Calculated properties

Crystal	Space group	Case	Functional	Result
NiAu3	P4/mmm	(001) biaxial strain, ε = -3%	AM05	density of states N(E) averaged over approximately E_F ± 0.2 eV 0.650 states/eV per atom; mean magnitude of the group velocity on the Fermi surface 4.862 10⁵ m/s
Mg3SeS2	Immm	electrons	r²SCAN with spin–orbit coupling	Seebeck coefficient at 900 K and a carrier concentration of 1e+18 cm⁻³ -597 μV/K; Seebeck coefficient at 900 K and a carrier concentration of 1e+19 cm⁻³ -399 μV/K; Seebeck coefficient at 900 K and a carrier concentration of 1e+20 cm⁻³ -210 μV/K; Seebeck coefficient at 900 K and a carrier concentration of 1e+21 cm⁻³ -68 μV/K
In4SnS4	Pa-3	-	r²SCAN+rVV10	bulk modulus B_0 33 GPa
K2LiVO4	Cmc2_1	-	r²SCAN shifted to the HSE06 gap	optical absorption edge at 1 μm⁻¹ (direct transitions only) 5.63 eV; calculated absorption threshold measured from the band-gap energy 0.02 eV; optical absorption edge at 10 μm⁻¹ (direct transitions only) 5.76 eV; linear absorption coefficient (direct transitions, 589 nm) 0.00 per μm; theoretical maximum power conversion efficiency of a 0.5 μm thick solar cell from direct absorption 0.0 %